Calculated properties

compound  symmetry  system  functional  result
RbMnPuCl6  P-31c  -  r2SCAN+U  formation energy -2.14 eV per atom
MgBeSe2  Cm  T = 600 K  r²SCAN  lattice thermal conductivity (a) 7.4 W/(m K); lattice thermal conductivity (b) 9.3 W/(m K); lattice thermal conductivity (c) 7.5 W/(m K)